Computed values

[r2SCAN] lithium radium zirconium fluoride LiRaZr2F11 [I4/m, tetragonal]: 4d-projected electron count per Zr site in the occupied bands = 1.5, band center ε_4d − E_VBM of occupied Zr states = -2.87 eV, 2p-projected electron count per F site in the occupied bands = 5.6, band center ε_2p − E_VBM of occupied F states = -1.50 eV
[r2SCAN] intermetallic FeNi2Ir [Pmmn, orthorhombic]: 3d-projected electron count per Fe site in the occupied bands = 6.6, Fe 3d-band center vs. EF (occupied states) = -3.30 eV, 3d-projected electron count per Ni site in the occupied bands = 8.8, Ni 3d-band center vs. EF (occupied states) = -2.28 eV, 5d-projected electron count per Ir site in the occupied bands = 8.1, Ir 5d-band center vs. EF (occupied states) = -3.28 eV
[r2SCAN] hafnium molybdenum carbide Hf2Mo2C3 [C2/m, monoclinic]: 5d-projected electron count per Hf site in the occupied bands = 2.9, 4d-projected electron count per Mo site in the occupied bands = 5.0, Mo 4d-band center vs. EF (occupied states) = -3.40 eV, 2p-projected electron count per C site in the occupied bands = 3.2, C 2p-band center vs. EF (occupied states) = -4.38 eV
[r2SCAN+rVV10] Tl2CeBr6 [R-3]: 4p-projected electron count per Br site in the occupied bands = 5.3, band center ε_4p − E_VBM of occupied Br states = -1.25 eV
[r2SCAN] intermetallic NbMn2Pd9 [P4/mmm, tetragonal]: 4d-projected electron count per Nb site in the occupied bands = 3.9, Nb 4d-band center vs. EF (occupied states) = -3.30 eV, 3d-projected electron count per Mn site in the occupied bands = 5.4, Mn 3d-band center vs. EF (occupied states) = -2.97 eV, 4d-projected electron count per Pd site in the occupied bands = 9.3, Pd 4d-band center vs. EF (occupied states) = -2.89 eV
[r2SCAN] LaMg2Pt [Cmcm]: 5d-projected electron count per La site in the occupied bands = 2.6, La 5d-band center vs. EF (occupied states) = -2.08 eV, 4f-projected electron count per La site in the occupied bands = 0.2, La 4f-band center vs. EF (occupied states) = -1.74 eV, 5d-projected electron count per Pt site in the occupied bands = 9.2, Pt 5d-band center vs. EF (occupied states) = -3.48 eV
[r2SCAN] intermetallic MnRh12Ir3 [P4/mmm, tetragonal]: 3d-projected electron count per Mn site in the occupied bands = 5.5, Mn 3d-band center vs. EF (occupied states) = -2.92 eV, 4d-projected electron count per Rh site in the occupied bands = 8.2, Rh 4d-band center vs. EF (occupied states) = -3.17 eV, 5d-projected electron count per Ir site in the occupied bands = 7.8, Ir 5d-band center vs. EF (occupied states) = -3.59 eV
[r2SCAN] iron gallium silicide Fe6GaSi [P4/mmm, tetragonal]: 3p-projected electron count per Si site in the occupied bands = 3.2, Si 3p-band center vs. EF (occupied states) = -4.81 eV
[r2SCAN+rVV10] C16H10N4 [P-1, triclinic]: 2p-projected electron count per C site in the occupied bands = 2.7, band center ε_2p − E_VBM of occupied C states = -5.67 eV, 1s-projected electron count per H site in the occupied bands = 0.6, band center ε_1s − E_VBM of occupied H states = -7.07 eV, 2p-projected electron count per N site in the occupied bands = 3.6, band center ε_2p − E_VBM of occupied N states = -5.47 eV
[r2SCAN] intermetallic Pd2Ag2Bi [C2/m, monoclinic]: 6p-projected electron count per Bi site in the occupied bands = 3.3, Bi 6p-band center vs. EF (occupied states) = -4.02 eV
[r2SCAN] intermetallic Eu3Ga8 [Immm, orthorhombic]: 4p-projected electron count per Ga site in the occupied bands = 2.1, Ga 4p-band center vs. EF (occupied states) = -2.93 eV
[r2SCAN] intermetallic La3Au2Ga3 [Cmcm, orthorhombic]: 4s-projected electron count per Ga site in the occupied bands = 1.2, Ga 4s-band center vs. EF (occupied states) = -6.13 eV, 4p-projected electron count per Ga site in the occupied bands = 2.3, Ga 4p-band center vs. EF (occupied states) = -1.86 eV
[r2SCAN] palladium indium selenide Pd3In2Se2 [R-3m, rhombohedral]: 4p-projected electron count per Se site in the occupied bands = 4.3, Se 4p-band center vs. EF (occupied states) = -3.84 eV
[r2SCAN] intermetallic YNi5Zn7 [Imm2, orthorhombic]: 4d-projected electron count per Y site in the occupied bands = 2.6, Y 4d-band center vs. EF (occupied states) = -2.79 eV, 3d-projected electron count per Ni site in the occupied bands = 9.0, Ni 3d-band center vs. EF (occupied states) = -1.84 eV, 3d-projected electron count per Zn site in the occupied bands = 10, Zn 3d-band center vs. EF (occupied states) = -7.50 eV
[r2SCAN+U] CaMgCo2F8 [Cmmm]: 3d-projected electron count per Co site in the occupied bands = 7.1, band center ε_3d − E_VBM of occupied Co states = -2.12 eV, 2p-projected electron count per F site in the occupied bands = 5.8, band center ε_2p − E_VBM of occupied F states = -3.81 eV
[r2SCAN] bismuth magnesium oxide Bi2MgO5 [P21/c, monoclinic]: 6s-projected electron count per Bi site in the occupied bands = 1.4, band center ε_6s − E_VBM of occupied Bi states = -8.73 eV, 6p-projected electron count per Bi site in the occupied bands = 1.2, band center ε_6p − E_VBM of occupied Bi states = -3.82 eV, 2p-projected electron count per O site in the occupied bands = 5.1, band center ε_2p − E_VBM of occupied O states = -2.41 eV
[r2SCAN] LaMg2Ir2 [I4/mmm]: 5d-projected electron count per La site in the occupied bands = 2.1, La 5d-band center vs. EF (occupied states) = -2.86 eV, 4f-projected electron count per La site in the occupied bands = 0.2, La 4f-band center vs. EF (occupied states) = -2.05 eV, 5d-projected electron count per Ir site in the occupied bands = 8.4, Ir 5d-band center vs. EF (occupied states) = -2.36 eV
[r2SCAN] RbKGa3 [I4/mmm]: 4p-projected electron count per Ga site in the occupied bands = 2.3, band center ε_4p − E_VBM of occupied Ga states = -2.70 eV
[r2SCAN] tetragonal tungsten bronze Ba3Nb5O15: 5p-projected electron count per Ba site in the occupied bands = 5.9, Ba 5p-band center vs. EF (occupied states) = -13.43 eV, 4d-projected electron count per Nb site in the occupied bands = 2.6, Nb 4d-band center vs. EF (occupied states) = -6.25 eV, 2p-projected electron count per O site in the occupied bands = 4.9, O 2p-band center vs. EF (occupied states) = -5.02 eV
[r2SCAN] lithium dysprosium bismuth sulfide Li4Dy3BiS8 [R-3m, rhombohedral]: 5d-projected electron count per Dy site in the occupied bands = 1.8, 6s-projected electron count per Bi site in the occupied bands = 2.0, band center ε_6s − E_VBM of occupied Bi states = -9.46 eV, 6p-projected electron count per Bi site in the occupied bands = 2.1, 3p-projected electron count per S site in the occupied bands = 4.9, band center ε_3p − E_VBM of occupied S states = -2.01 eV
[r2SCAN+U] Sr2TiNbO6 [P4/mmm]: 3d-projected electron count per Ti site in the occupied bands = 2.1, Ti 3d-band center vs. EF (occupied states) = -5.50 eV, 4d-projected electron count per Nb site in the occupied bands = 2.8, Nb 4d-band center vs. EF (occupied states) = -6.17 eV, 2p-projected electron count per O site in the occupied bands = 5.1, O 2p-band center vs. EF (occupied states) = -5.58 eV
[r2SCAN+rVV10] Ba2Ac2S5 [Cmce]: 5p-projected electron count per Ba site in the occupied bands = 6.0, band center ε_5p − E_VBM of occupied Ba states = -12.03 eV, 6d-projected electron count per Ac site in the occupied bands = 1.8, 5f-projected electron count per Ac site in the occupied bands = 0.5, band center ε_5f − E_VBM of occupied Ac states = -2.30 eV, 3p-projected electron count per S site in the occupied bands = 4.9
[r2SCAN+U+rVV10] VO(H2PO2)2·H2O [C2/c, monoclinic]: 2p-projected electron count per O site in the occupied bands = 4.9, band center ε_2p − E_VBM of occupied O states = -4.13 eV
[r2SCAN+U] Ti4V(PO4)6 [R-3]: 3d-projected electron count per Ti site in the occupied bands = 1.9, band center ε_3d − E_VBM of occupied Ti states = -5.82 eV, 3d-projected electron count per V site in the occupied bands = 3.4, band center ε_3d − E_VBM of occupied V states = -0.63 eV, 3p-projected electron count per P site in the occupied bands = 1.0, band center ε_3p − E_VBM of occupied P states = -7.14 eV